Simulation summary

## AlRhSc (Pnma)
DFT (r2SCAN) results
unit cell volume: 203.0 Å³
number of formula units Z: 4
volume per atom: 16.92 Å³

## PtMgO3 (Fddd)
r2SCAN+U results
unit cell volume: 894.4 Å³
number of formula units Z: 16
volume per atom: 11.18 Å³

## IrNiFe2Ge8 (Immm)
SevenNet-l3i5 (machine-learned potential) results
unit-cell volume (Z = 2): 431.9 Å³
volume per atom: 17.99 Å³

## RuInNiLaO6 (P4/nmm)
r2SCAN+U results
unit cell volume: 240.4 Å³
number of formula units Z: 2
volume per atom: 12.02 Å³

## RuNbK2O6 (Fm-3m)
TM results
unit cell volume (Z = 4): 490.3 Å³
volume per atom: 12.26 Å³

## CdI2-type SnSe2
rev-vdW-DF2 results
cell volume (Z = 1): 78.81 Å³
volume per atom: 26.27 Å³

## Zn7S3Se2Te2 (Imm2)
Stillinger-Weber (force field) results
unit cell volume: 650.5 Å³
number of formula units Z: 2

## NdRbSiSe4 (P21/m)
r2SCAN+rVV10 results
unit cell volume: 407.5 Å³
number of atoms in the cell: 14

## PtHf2S2Te3Se (Cm)
r2SCAN+D3(BJ) results
unit cell volume (18 atoms): 481.6 Å³

## Nb8C5 (R-3m)
DFT (r2SCAN) results
unit cell volume (hexagonal axes, 39 atoms): 520.3 Å³

## B20 AlPt
DFT (r2SCAN) results
cell volume (Z = 4): 116.1 Å³

## Ta5Zr (P2/m)
EAM (force field) results
conventional cell volume (6 atoms): 112.1 Å³
volume per atom: 18.68 Å³

## GeHfO3 (R3m)
DFT (LDA) results
cell volume V (hexagonal axes): 202.9 Å³
number of atoms in the cell: 15

## AmFeMnBiO6 (P21)
r2SCAN+U results
unit-cell volume: 235.2 Å³
number of atoms in the cell: 20

## Al3NiAg (R3m)
DFT-PBE results
cell volume V (hexagonal axes, 15 atoms): 230.8 Å³

## NbVO5 (C2/m)
DFT-PBEsol results
cell volume: 359.5 Å³
number of atoms in the cell: 28
volume per atom: 12.84 Å³

## Ir3Mn2Zr (P-3m1)
DFT (r2SCAN) results
unit cell volume (12 atoms): 183.5 Å³

## Zn2Be2Se3S (Cm)
PET-MAD-S 1.6+D3(BJ) (machine-learned potential) results
cell volume V: 298.8 Å³
number of formula units Z: 2
volume per atom: 18.68 Å³

## Sr6ScCr(BO3)6 (R-3)
hybrid DFT (HSE06) results
conventional cell volume (hexagonal axes, Z = 3): 1148 Å³

## CoMn2 (I41/amd)
MACE-MPA-0 (machine-learned potential) results
remark: not the ground state
cell volume V (Z = 8): 259.9 Å³
volume per atom: 10.83 Å³

## TiNa6Si2O9 (Cmc21)
DFT (r2SCAN) results
conventional cell volume: 949.7 Å³
number of formula units Z: 4

## Ge2Se3 (R-3)
rVV10 results
unit-cell volume (hexagonal axes, 30 atoms): 744.1 Å³

## PdNiSi2 (P21)
PET-OMat-S (machine-learned potential) results
volume of the conventional unit cell (Z = 2): 104.1 Å³

## Pd3V (Pm-3m)
DFT-PBEsol results
volume of the conventional unit cell: 56.53 Å³
number of atoms in the cell: 4
volume per atom: 14.13 Å³

## InZn3Pt4 (I4/mmm)
DFT (r2SCAN) results
volume of the conventional unit cell: 239.8 Å³
number of atoms in the cell: 16

## CdAg2SiTe2Se2 (P1)
r2SCAN+rVV10 results
volume of the unit cell: 223.2 Å³
number of formula units Z: 1

## Ti3Rh4Au (R-3m)
DFT (r2SCAN) results
cell volume (hexagonal axes, Z = 3): 356.4 Å³

## GaAlO3 (R32)
MACE-MPA-0 (machine-learned potential) results
cell volume (hexagonal axes, Z = 6): 280.0 Å³

## GaInSbAs (R3m)
DFT-PBEsol results
volume of the unit cell (hexagonal axes): 340.8 Å³
number of atoms in the cell: 12

## WS3 (P4/ncc)
PET-MAD-S 1.6 (machine-learned potential) results
remark: doubtful: it relaxed to a cell whose proportions differ from the given one's by over 8%
cell volume V (Z = 4): 362.1 Å³

## SrAuSi3 (I4mm)
DFT (r2SCAN) results
unit cell volume: 194.3 Å³
number of atoms in the cell: 10

## NiNbGe (P4/nmm)
TM results
unit cell volume (6 atoms): 84.72 Å³